First-principles data

Formula; Space group; Theory; Remark; Result; measured
Y2SrS3; Immm; r2SCAN; -; "intensity reflection coefficient at 450 nm 4 %; intensity reflection coefficient at 550 nm 45 %; intensity reflection coefficient at 633 nm 72 %; intensity reflection coefficient at 650 nm 75 %"; -
Li4Mg3O5; R-3m; DD-r2SCANH; -; theoretical band gap 8.65 eV; -
RbLuMgTe3; P21/m; r2SCAN+rVV10; -; "4p-projected electron count per Rb site in the occupied bands 6.0; mean energy of the filled rubidium 4p states measured from the valence band edge -11.12 eV; 5d-projected electron count per Lu site in the occupied bands 1.9; 4f-projected electron count per Lu site in the occupied bands 14; mean energy of the filled lutetium 4f states measured from the valence band edge -4.82 eV; 5s-projected electron count per Te site in the occupied bands 1.8"; -
Mg2Rb3I2Br5; I4/mmm; r2SCAN+rVV10 shifted to the HSE06 gap; -; "refractive index extrapolated to infinite wavelength 1.80; high-frequency relative permittivity 3.25; n at 589 nm 1.84; optical anisotropy Δn in the long-wavelength limit 0.020; Δn(589 nm) 0.024; Abbe coefficient 30"; -
NaRb2SbCl6; Fm-3m; r2SCAN+rVV10 shifted to the HSE06 gap; -; "refractive index extrapolated to infinite wavelength 1.82; high-frequency relative permittivity 3.31; n at 589 nm 1.88; Abbe coefficient 19; energy at which direct absorption first reaches 1 per micrometre 4.09 eV; theoretical absorption onset relative to the band gap 0.20 eV"; -
GaZn4Sr2Si3; P-4m2; r2SCAN; -; E_f -0.36 eV atom⁻¹; -
Er; P6_3/mmc; BLYP; 4f moments left out; Er spin moment 0.00 μB; ordered moment 9 μB (hcp, for Er, neutron diffraction)
MgSrGe; P-62m; HSE06; -; theoretical band gap 0.00 eV; -